| crystal | symmetry | method | formation energy per atom [eV/atom] |
|---|---|---|---|
| Ag3RuO4 | P4122 | r²SCAN | -0.54 |
| trigonal GaGeP | P3m1 | PET-MAD-S 1.6 (machine-learned potential) | -0.32 |
| orthorhombic ordered Mg1.5Zn4.5Pd | Immm | r²SCAN | -0.21 |
| tetragonal Cu4Pd | I4/m | r²SCAN | -0.07 |